First-principles data

tetragonal ordered HgSn0.5Si0.5As2 (I-4, #82) / r²SCAN+rVV10 / volume of the unit cell (16 atoms): 414.1 Å³ / volume per atom: 25.88 Å³
Sr2PtZnN (P4/mmm) / r²SCAN / volume of the unit cell: 112.9 Å³ / number of atoms in the cell: 5
monoclinic Sc6Se5S (C2/m, #12) / SevenNet-l3i5 (machine-learned potential) / unit cell volume: 483.8 Å³ / number of atoms in the cell: 24
cesium tin(IV) iodide double perovskite / LDA / unit cell volume: 1435 Å³ / number of atoms in the cell: 36
tetragonal KNaTe (P4/nmm, #129) / GGA-PBEsol / unit-cell volume (Z = 2): 205.3 Å³
rhombohedral In2Ga5PAs6 (R3m, #160) / r²SCAN / conventional cell volume (hexagonal axes): 1007 Å³ / number of formula units Z: 3
orthorhombic Hf2N2Se (Immm, #71) / GGA-PBEsol / unit cell volume (Z = 2): 172.8 Å³
tetragonal Co2ZnGe (P4/mmm, #123) / GGA-PBEsol / volume of the conventional unit cell (4 atoms): 45.66 Å³
tetragonal Mg2InO4 (I4/mmm, #139) / r²SCAN / cell volume V: 181.7 Å³ / number of formula units Z: 2
tetragonal Nb4Ni3P8 (P-4m2, #115) / SevenNet-l3i5 (machine-learned potential) / volume of the conventional unit cell: 207.2 Å³ / number of atoms in the cell: 15
tetragonal Al2AsSb (P-4m2, #115) / LDA / volume of the unit cell: 102.1 Å³ / number of formula units Z: 1
Sc2CrIr5B2 (P4/mbm) / GGA-PBE / cell volume: 271.6 Å³ / number of formula units Z: 2
monoclinic SbSe2 (C2/c, #15) / PET-MAD-S 1.6 (machine-learned potential) (remark: doubtful: it relaxed to a cell whose proportions differ from the given one's by over 8%) / volume of the conventional unit cell: 689.9 Å³ / number of formula units Z: 8
monoclinic Li2CoSnO4 (P2/m, #10) / HISS / unit cell volume: 78.11 Å³ / number of formula units Z: 1 / volume per atom: 9.764 Å³
trigonal LaYSn2Sb2O12 (P31m, #157) / PET-MAD-S 1.6 (machine-learned potential) / unit cell volume (18 atoms): 249.8 Å³
Ni4InSb (C2/m) / GGA-PBEsol / volume of the unit cell (Z = 2): 161.5 Å³
cubic ordered Sr0.25Ca0.75O (Pm-3m, #221) / r²SCAN / unit cell volume: 117.6 Å³ / number of atoms in the cell: 8
monoclinic FeNiAs (Pm, #6) / r²SCAN / unit-cell volume: 115.7 Å³ / number of atoms in the cell: 9
ScSb3Se4TeS (Pm) / r²SCAN+D3(BJ)-ATM / conventional cell volume (Z = 1): 272.4 Å³ / volume per atom: 27.24 Å³
triclinic ZnCdGe2P3As (P1, #1) / MACE-MPA-0 (machine-learned potential) / unit cell volume: 180.5 Å³ / number of formula units Z: 1 / volume per atom: 22.56 Å³
tetragonal MoNi6Ga (P4/mmm, #123) / r²SCAN / volume of the unit cell: 90.48 Å³ / number of formula units Z: 1
orthorhombic SbAsS3 (Pmn2_1, #31) / r²SCAN+D3(BJ) / cell volume V (20 atoms): 468.6 Å³
orthorhombic Ra2TeO5 (Pnma, #62) / GGA-PBEsol / unit-cell volume (Z = 4): 517.4 Å³ / volume per atom: 16.17 Å³
tetragonal YCuInGa4 (P4/mmm, #123) / r²SCAN / cell volume V: 132.4 Å³ / number of atoms in the cell: 7
orthorhombic LiMnFeO4 (Imma, #74) / r²SCAN+U / volume of the unit cell: 283.1 Å³ / number of formula units Z: 4
orthorhombic Cs2Po (Pnma, #62) / optB86b-vdW / unit cell volume: 608.0 Å³ / number of atoms in the cell: 12
rhombohedral Co2NiCu (R3m, #160) / SevenNet-0 (machine-learned potential) / unit cell volume (hexagonal axes): 134.4 Å³ / number of atoms in the cell: 12
orthorhombic ruthenium sesquisilicide / MS2 / unit cell volume (Z = 8): 545.6 Å³ / volume per atom: 13.64 Å³
rhombohedral MgMn2GeO6 (R3, #146) / r²SCAN / unit-cell volume (hexagonal axes, 30 atoms): 297.6 Å³ / volume per atom: 9.919 Å³
rhombohedral cadmium titanate (CdTiO3) (R3c, #161) / r²SCAN+D3(BJ) / unit-cell volume (hexagonal axes): 335.0 Å³ / number of atoms in the cell: 30
trigonal TaSiC2 (P3m1, #156) / SCAN / cell volume (4 atoms): 48.79 Å³
rhombohedral ZnPtO3 (R3c, #161) / r²SCAN / volume of the unit cell (hexagonal axes, 30 atoms): 317.4 Å³